Calculated properties

According to r²SCAN, ScZnRbBr6 in P312 has a volume of the unit cell of 312.1 Å³ and a number of atoms in the cell of 9.